First-principles data

With r2SCAN+rVV10, we obtain for a neutral As vacancy defect in Al2As2Ba (P2_1/c) (in the arsenic-rich limit, 4e position at fractional coordinates 0.29, 0.12, 0.96) an E_f (unrelaxed) of 3.51 eV and a change in total magnetization of 1 μ_B.
With r2SCAN, we obtain for a neutral Mg vacancy defect in Mg2N2Sr (P-3m1) (Mg-rich growth conditions) an E_f (unrelaxed) of 5.53 eV and a change in total magnetization of 2 μ_B.
Calculations on a neutral Al vacancy defect in Al5Co6Ge (Cmmm) (Wyckoff position 2b (0.5, 0, 0), in the Al-rich limit) with r2SCAN (remark: ends as Co on Al's site beside a vacancy of Co) yield an E_f (unrelaxed) of 3.27 eV and a change in total magnetization of 1.7 μ_B.
With r2SCAN+rVV10, we obtain for a neutral S vacancy in Rb2LiVS4 (Fddd) (S-rich) an E_f (unrelaxed) of 3.64 eV.
Calculations on a neutral Si vacancy in NiPd3Si4 (P21/m) (site 2e at 0.18 0.25 0.46, Si-rich) with r2SCAN yield an E_f (unrelaxed) of 0.82 eV and a change in total magnetization of 0.0 μ_B.
Calculations on a neutral O vacancy defect in Ba3InO9Ru2 (P6_3/mmc) (Wyckoff position 6h (0.51, 0.02, 0.25), in the O-rich limit) with r2SCAN yield an E_f (unrelaxed) of 3.96 eV.
With r2SCAN, we obtain for a neutral Rh vacancy in Mg2Rh5AlB2 (P4/mbm) (site 8j at 0.07 0.21 0.5, Rh-rich) an E_f (unrelaxed) of 2.72 eV and a change in total magnetization of 0.0 μ_B.
With r2SCAN, we obtain for a neutral O vacancy defect in InN3O9 (Cc) (lattice site 4a (0.52 0.47 0.71), μ_O at the O-rich limit) an E_f (unrelaxed) of 1.65 eV and a change in total magnetization of 0.0 μ_B.
Calculations on a neutral In vacancy defect in CaFe2O4-type In2O4Sr (4c site (0.07, 0.25, 0.39), under In-rich conditions) with r2SCAN yield an E_f (unrelaxed) of 10.00 eV.
With r2SCAN+rVV10, we obtain for a neutral Sb vacancy defect in AgBaSb (P6_3/mmc) (Sb-rich growth conditions) an E_f (unrelaxed) of 3.88 eV.
Calculations on a neutral O vacancy in Ba3Nb16O23 (Cmmm) (site 4j at 0 0.1 0.5, O-rich) with r2SCAN yield an E_f (unrelaxed) of 5.60 eV and a change in total magnetization of 0.0 μ_B.
With r2SCAN, we obtain for a neutral C vacancy defect in cementite-type CCr3 (C-rich growth conditions) an E_f (unrelaxed) of 2.22 eV and a change in total magnetization of 2.3 μ_B.
Calculations on a neutral La vacancy defect in La4MnOSe6 (P6_3mc) (2b position, (x, y, z) = (1/3, 2/3, 0), La-rich chemical potential) with r2SCAN yield an E_f (unrelaxed) of 9.03 eV.